Calculations on tetragonal ordered AlAs0.2Sb0.8 in I-4m2 with PBEsol yield a unit cell volume of 559.6 Å³, a number of atoms in the cell of 20 and a volume per atom of 27.98 Å³.
With PBEsol, we obtain for Mg4Sb2N in I4/mmm a unit cell volume of 268.5 Å³ and a number of formula units Z of 2.
With r2SCAN+D4, we obtain for BiSe in R-3m a unit cell volume (hexagonal axes, Z = 12) of 697.7 Å³.
Calculations on monoclinic Pm32PN31 in Cm with r2SCAN yield a unit cell volume of 2153 Å³, a number of formula units Z of 2 and a volume per atom of 16.82 Å³.
With MACE-MPA-0 (machine-learned potential), we obtain for orthorhombic Sn4AuPdSb4 in C222 a unit cell volume of 523.9 Å³ and a number of formula units Z of 2.
With r2SCAN+rVV10, we obtain for orthorhombic SnZnSiO5 in Pcca a unit cell volume (32 atoms) of 403.8 Å³.
Calculations on orthorhombic BeCa2P2 in Cmc2_1 with HSE06 yield a unit cell volume of 424.4 Å³ and a number of atoms in the cell of 20.
Calculations on chalcopyrite copper indium diselenide with PW91 yield a unit cell volume (Z = 4) of 405.9 Å³ and a volume per atom of 25.37 Å³.
With r2SCAN, we obtain for orthorhombic CuTmEuS3 in Cmcm a unit cell volume (24 atoms) of 497.0 Å³ and a volume per atom of 20.71 Å³.
With PBE+D3(BJ), we obtain for trigonal Mo2Sn2S7Se in P3m1 a unit cell volume of 237.1 Å³ and a number of formula units Z of 1.
Calculations on trigonal YScO3 (yttrium scandate) in P3m1 with PBE yield a unit cell volume of 62.78 Å³, a number of atoms in the cell of 5 and a volume per atom of 12.56 Å³.
Calculations on tetragonal NiMg7O8 in P4/mmm with rigid-ion Morse (force field) yield a unit cell volume of 151.8 Å³ and a number of atoms in the cell of 16.
With PET-OMat-S (machine-learned potential), we obtain for tetragonal AgPd5Sc4 in P4/mmm a unit cell volume (10 atoms) of 178.0 Å³.
With BEEF-vdW, we obtain for monoclinic In4Al2N4SbP in Cm a unit cell volume of 441.8 Å³, a number of atoms in the cell of 24 and a volume per atom of 18.41 Å³.
Calculations on orthorhombic AlGaInSc in Pmmm with PET-MAD-S 1.6 (machine-learned potential) yield a unit cell volume (4 atoms) of 75.22 Å³ and a volume per atom of 18.81 Å³.
With TM, we obtain for K2InBiBr6 in R3 a unit cell volume (hexagonal axes, Z = 3) of 1128 Å³.
With PBEsol, we obtain for Ge3Sn3N8 in Pm a unit cell volume of 201.0 Å³ and a number of formula units Z of 1.
With HSEsol, we obtain for CaZnGe in P63/mmc a unit cell volume of 127.5 Å³ and a number of atoms in the cell of 6.
With PBEsol, we obtain for monoclinic Ga2In3P5 in Cm a unit cell volume of 464.8 Å³, a number of formula units Z of 2 and a volume per atom of 23.24 Å³.
Calculations on orthorhombic CoNb in Pmma with r2SCAN+rVV10 yield a unit cell volume (4 atoms) of 55.18 Å³.
With r2SCAN, we obtain for monoclinic Ga2Pt2Sc in P2_1/m a unit cell volume of 174.0 Å³ and a number of formula units Z of 2.
With PBEsol, we obtain for tetragonal GePbC in I-4m2 a unit cell volume (Z = 4) of 234.0 Å³ and a volume per atom of 19.50 Å³.
With r2SCANh, we obtain for rock salt ytterbium monoselenide a unit cell volume of 204.2 Å³ and a number of atoms in the cell of 8.
Calculations on cubic TlKCs2Cl6 in Fm-3m with r2SCAN+rVV10 yield a unit cell volume of 1324 Å³ and a number of formula units Z of 4.
Calculations on CmNi2GeP in I4mm with r2SCAN yield a unit cell volume (10 atoms) of 152.8 Å³.
With r2SCAN, we obtain for monoclinic K2Te5 in C2/m a unit cell volume of 531.5 Å³ and a number of atoms in the cell of 14.
Calculations on tetragonal GaLa2Ca in P4mm with PBEsol yield a unit cell volume of 121.0 Å³, a number of formula units Z of 1 and a volume per atom of 30.25 Å³.
With MACE-MPA-0 (machine-learned potential), we obtain for Al4Sb3N in P-43m a unit cell volume of 187.3 Å³ and a number of formula units Z of 1.
With r2SCAN, we obtain for Ru3PdGa4 in R-3m a unit cell volume (hexagonal axes) of 327.9 Å³ and a number of atoms in the cell of 24.
With r2SCAN+U, we obtain for CuNiHfO4 in P-1 a unit cell volume of 441.0 Å³, a number of formula units Z of 6 and a volume per atom of 10.50 Å³.
With PBEsol, we obtain for rhombohedral Zn4Hg2MgO7 in R3m a unit cell volume (hexagonal axes) of 549.4 Å³ and a number of atoms in the cell of 42.
With SevenNet-l3i5 (machine-learned potential), we obtain for trigonal SnMgP2 in P3m1 a unit cell volume (Z = 1) of 103.2 Å³.